Calculations on half-Heusler HfNiSn (space group F-43m) with LAK yield a unit cell volume of 234.0 Å³ and a number of atoms in the cell of 12.